DFT results

We ran r2SCAN on Pd5Ag2Au5 (space group C2/m, No. 12) and found that its elastic constant (C46) is -0.6 GPa.
We ran r2SCAN on Ti8MoBi2 (space group C2/m) and found that its elastic constant (C46) is 3.8 GPa.